* hafnium titanate in P-1, N_{O}, site 2i at 0.22 0.08 0.88, in the growth that favours it most: r²SCAN with HSE06 band edges (remark: further charges may be stable) defect formation energy ΔH_D,q (q = +3, E_F = E_V) -2.42 eV, defect formation energy ΔH_D,q (q = +2, E_F = E_V) -0.77 eV, defect formation energy ΔH_D,q (q = +1, E_F = E_V) 0.84 eV, defect formation energy ΔH_D,q (q = 0, E_F = E_V) 2.52 eV, defect formation energy ΔH_D,q (q = -1, E_F = E_V) 4.69 eV
* HgIn4As4Se in R3m, N on Se's site, in the growth that favours it most: r²SCAN+rVV10 with HSE06 band edges defect formation energy ΔH_D,q (q = +1, E_F = E_V) 4.32 eV, defect formation energy ΔH_D,q (q = 0, E_F = E_V) 3.59 eV, defect formation energy ΔH_D,q (q = -1, E_F = E_V) 3.62 eV
* In3AsSe6 in P-1, In_{i}, in the growth that favours it most: r²SCAN+rVV10 with HSE06 band edges (remark: further charges may be stable) defect formation energy ΔH_D,q (q = +3, E_F = E_V) -0.51 eV, defect formation energy ΔH_D,q (q = +2, E_F = E_V) 0.63 eV, defect formation energy ΔH_D,q (q = +1, E_F = E_V) 0.78 eV
* Ca2TiSnSi2O10 in P-1, Cr on Sn's site, in the growth that favours it most: r²SCAN with HSE06 band edges defect formation energy ΔH_D,q (q = +2, E_F = E_V) -2.25 eV, defect formation energy ΔH_D,q (q = +1, E_F = E_V) -1.48 eV, defect formation energy ΔH_D,q (q = 0, E_F = E_V) 0.47 eV, defect formation energy ΔH_D,q (q = -1, E_F = E_V) 3.10 eV
* NaYRuH6 in F-43m, Na_{i}, in the growth that favours it most: r²SCAN with HSE06 band edges defect formation energy ΔH_D,q (q = +1, E_F = E_V) -1.53 eV, defect formation energy ΔH_D,q (q = 0, E_F = E_V) 2.35 eV
* ErBi2O4Cl in P4/mmm, Sn on Bi's site, in the growth that favours it most: r²SCAN with HSE06 band edges defect formation energy ΔH_D,q (q = 0, E_F = E_V) 1.23 eV, defect formation energy ΔH_D,q (q = -1, E_F = E_V) 2.96 eV
* potassium hexafluoroarsenate(V) in R-3m, V_{F}, in the growth that favours it most: r²SCAN with HSE06 band edges defect formation energy ΔH_D,q (q = +1, E_F = E_V) -2.84 eV, defect formation energy ΔH_D,q (q = 0, E_F = E_V) 1.34 eV, defect formation energy ΔH_D,q (q = -1, E_F = E_V) 6.86 eV
* BiIn2GaS6 in P21/m, V on Ga's site, in the growth that favours it most: r²SCAN+rVV10 with HSE06 band edges defect formation energy ΔH_D,q (q = +2, E_F = E_V) -1.00 eV, defect formation energy ΔH_D,q (q = +1, E_F = E_V) -0.08 eV, defect formation energy ΔH_D,q (q = 0, E_F = E_V) 1.01 eV, defect formation energy ΔH_D,q (q = -1, E_F = E_V) 3.38 eV
* baddeleyite-type titanium(IV) oxide, V_{O}, site 4e at 0.44 0.18 0.65, in the growth that favours it most: r²SCAN with HSE06 band edges (remark: further charges may be stable) defect formation energy ΔH_D,q (q = +2, E_F = E_V) -4.29 eV, defect formation energy ΔH_D,q (q = +1, E_F = E_V) -1.41 eV
* HfS2 in Fd-3m, interstitial Hf, in the growth that favours it most: r²SCAN with HSE06 band edges (remark: Its formation energy is below zero at every Fermi level, so either the crystal takes up this defect in bulk, or a competing phase that would limit it isn't listed) defect formation energy ΔH_D,q (q = +4, E_F = E_V) -5.77 eV, defect formation energy ΔH_D,q (q = +3, E_F = E_V) -4.41 eV, defect formation energy ΔH_D,q (q = +2, E_F = E_V) -3.01 eV, defect formation energy ΔH_D,q (q = +1, E_F = E_V) -1.59 eV, defect formation energy ΔH_D,q (q = 0, E_F = E_V) -0.17 eV
* Sr3P6O6N8 in P-3, Li_{Sr}, site 2d at 1/3 2/3 0.12, in equilibrium with the phases into which the crystal would decompose: r²SCAN with HSE06 band edges (remark: further charges may be stable) defect formation energy ΔH_D,q (q = 0, E_F = E_V) 3.23 eV, defect formation energy ΔH_D,q (q = -1, E_F = E_V) 4.00 eV
* sulvanite Cu3VS4 in P-43m, Si on V's site, in the growth that favours it most: r²SCAN with HSE06 band edges defect formation energy ΔH_D,q (q = +1, E_F = E_V) 2.34 eV, defect formation energy ΔH_D,q (q = 0, E_F = E_V) 1.49 eV, defect formation energy ΔH_D,q (q = -1, E_F = E_V) 2.29 eV